DFT results

formula	space group	method	result
Cu2In2Te3S	C2	DFT-HSE06	cell volume 449.2 Å³; number of formula units Z 2
YHO (yttrium hydride oxide)	R-3m	DFT-r2SCAN	unit cell volume (hexagonal axes, Z = 6) 227.5 Å³
tetragonal perovskite LaLiTi2O6	-	r2SCAN+D3(BJ)	conventional cell volume 114.9 Å³; number of atoms in the cell 10; volume per atom 11.49 Å³
Ga2In4AsSb5	Pmm2	PET-OMAD-S (machine-learned potential)	cell volume V 376.3 Å³; number of formula units Z 1